hexagonal Zr₄C₂SbSe (#187) by r2SCAN -> plasma energy 3.8 eV, root mean square Fermi speed 0.49 ×10⁶ m/s, states of both spins at Fermi level 0.40 per eV per atom, electron phonon coupling lambda 0.57, transport electron phonon coupling 0.55, phonon energy below which half of the transport coupling lies 18 meV
orthorhombic ZrAs₂ (#62) by r2SCAN -> plasma energy 1.8 eV, root mean square Fermi speed 0.45 ×10⁶ m/s, coupling weighted logarithmic mean phonon energy 19 meV, coupling weighted root mean square phonon energy 21 meV, lambda times mean square phonon energy 66 meV², phonon energy below which half of lambda lies 21 meV
ZrOs (Pm-3m) by r2SCAN -> plasma energy 4.8 eV, root mean square Fermi speed 0.93 ×10⁶ m/s, coupling weighted logarithmic mean phonon energy 20 meV, coupling weighted root mean square phonon energy 22 meV, lambda times mean square phonon energy 53 meV², phonon energy below which half of lambda lies 20 meV
tetragonal HfCuGe₂ (#129) by r2SCAN -> plasma energy 4.9 eV, root mean square Fermi speed 0.63 ×10⁶ m/s, states of both spins at Fermi level 0.37 per eV per atom, electron phonon coupling lambda 0.44, transport electron phonon coupling 0.45, phonon energy below which half of the transport coupling lies 17 meV
cubic HfZr₃C₄ (#221) by PBEsol + SOC -> plasma energy 3.1 eV, root mean square Fermi speed 0.60 ×10⁶ m/s, coupling weighted logarithmic mean phonon energy 42 meV, coupling weighted root mean square phonon energy 52 meV, lambda times mean square phonon energy 440 meV², phonon energy below which half of lambda lies 57 meV
TmFe4B (P6/mmm) by PBEsol -> plasma energy (carriers by spin, majority) 2.8 eV, states at Fermi level (carriers by spin, majority) 0.32 per eV per atom, electron phonon coupling lambda (carriers by spin, majority) 0.23, transport electron phonon coupling (carriers by spin, majority) 0.26, plasma energy (carriers by spin, minority) 1.9 eV, states at Fermi level (carriers by spin, minority) 0.48 per eV per atom
orthorhombic NbSn₂ (#70) by r2SCAN -> plasma energy (a) 3.2 eV, plasma energy (b) 3.6 eV, plasma energy (c) 2.9 eV
ThCr2Si2-type TbIr₂Si₂ by r2SCAN -> plasma energy (a) 3.9 eV, plasma energy (c) 5.5 eV
Nb2Sn (I4/mmm) by r2SCAN -> plasma energy 4.0 eV, root mean square Fermi speed 0.52 ×10⁶ m/s, states of both spins at Fermi level 0.42 per eV per atom, electron phonon coupling lambda 0.29, transport electron phonon coupling 0.33, phonon energy below which half of the transport coupling lies 21 meV
tetragonal Sr₂Pd₄ZnSi₃ (#115) by r2SCAN -> plasma energy 4.7 eV, root mean square Fermi speed 0.57 ×10⁶ m/s, coupling weighted logarithmic mean phonon energy 10 meV, coupling weighted root mean square phonon energy 17 meV, lambda times mean square phonon energy 190 meV², phonon energy below which half of lambda lies 9.3 meV
orthorhombic In₃SbTe₂ (#71) by PBEsol + SOC -> plasma energy 5.9 eV, root mean square Fermi speed 1.12 ×10⁶ m/s, states of both spins at Fermi level 0.30 per eV per atom, electron phonon coupling lambda 0.41, transport electron phonon coupling 0.45, phonon energy below which half of the transport coupling lies 11 meV
L12 Mg₃In (#221) by r2SCAN -> plasma energy 7.8 eV, root mean square Fermi speed 1.17 ×10⁶ m/s, states of both spins at Fermi level 0.38 per eV per atom, electron phonon coupling lambda 0.37, transport electron phonon coupling 0.33, phonon energy below which half of the transport coupling lies 10 meV
tetragonal Ti₄PdZn (#123) by r2SCAN -> plasma energy 3.6 eV, root mean square Fermi speed 0.33 ×10⁶ m/s, states of both spins at Fermi level 0.72 per eV per atom, electron phonon coupling lambda 0.41, transport electron phonon coupling 0.44, phonon energy below which half of the transport coupling lies 16 meV
orthorhombic CaRhIn (#62) by r2SCAN -> plasma energy 4.4 eV, root mean square Fermi speed 0.55 ×10⁶ m/s, coupling weighted logarithmic mean phonon energy 11 meV, coupling weighted root mean square phonon energy 14 meV, lambda times mean square phonon energy 59 meV², phonon energy below which half of lambda lies 10 meV
TaMoN (P4/nmm) by PBEsol + SOC -> plasma energy 5.5 eV, root mean square Fermi speed 0.80 ×10⁶ m/s, coupling weighted logarithmic mean phonon energy 22 meV, coupling weighted root mean square phonon energy 31 meV, lambda times mean square phonon energy 370 meV², phonon energy below which half of lambda lies 19 meV
hexagonal Nb₄VS₈ (#194) by PBEsol -> plasma energy (carriers by spin, majority) 1.1 eV, states at Fermi level (carriers by spin, majority) 0.23 per eV per atom, electron phonon coupling lambda (carriers by spin, majority) 0.31, transport electron phonon coupling (carriers by spin, majority) 0.34, plasma energy (carriers by spin, minority) 1.4 eV, states at Fermi level (carriers by spin, minority) 0.12 per eV per atom
tetragonal Y₄Ag₃Al (#123) by r2SCAN -> plasma energy (a) 4.0 eV, plasma energy (c) 3.2 eV